First-principles data

alpha-Sn, +3% biaxial strain in the (001) plane, other dimensions held by GFN1-xTB (tight binding) -> lowest ω_opt(Γ) (< 0 if imaginary) 197.7 1/cm
calcite-type AlBO3 (space group R-3c) by DFT-PBEsol -> lowest ω_opt(Γ) (< 0 if imaginary) 314.1 1/cm, average κL at 300 K 42.19 W/mK, lattice thermal conductivity perpendicular to the c axis at 300 K 42.99 W/mK, c-axis lattice thermal conductivity at 300 K 40.58 W/mK, average lattice thermal conductivity of the isotopically pure crystal at 300 K 42.78 W/mK
FeCo2Ni (space group I-4m2, no. 119) by PET-OMat-S (machine-learned potential) -> lowest ω_opt(Γ) (< 0 if imaginary) 188.4 1/cm
gamma TiAl, +3% biaxial strain in the (001) plane by DFT (LDA) -> lowest ω_opt(Γ) (< 0 if imaginary) 279.1 1/cm
D022 VAl3 (space group I4/mmm, no. 139), -1.6% uniaxial strain along [110] by DFT-r2SCAN -> lowest ω_opt(Γ) (< 0 if imaginary) 231.1 1/cm
LiCuO2 (space group C2/m, no. 12) by DFT-PBEsol -> lowest ω_opt(Γ) (< 0 if imaginary) 156.4 1/cm, average κL at 300 K 15.65 W/mK, average lattice thermal conductivity of the isotopically pure crystal at 300 K 15.87 W/mK
ScAlN2 (space group P3m1, no. 156) by SevenNet-l3i5 (machine-learned potential) -> lowest ω_opt(Γ) (< 0 if imaginary) 189.3 1/cm
VNbC (space group I-4m2, no. 119) by DFT-PBEsol -> lowest ω_opt(Γ) (< 0 if imaginary) 180.6 1/cm